Computed values

| formula | method | remark | harmonic heat capacity (500 K) [J/(g K)] | harmonic heat capacity (600 K) [J/(g K)] |
|---|---|---|---|---|
| a-Ga₇Se₁₅Te₇₈ | r2SCAN+rVV10 | a learned potential made the glass | 0.212 | 0.213 |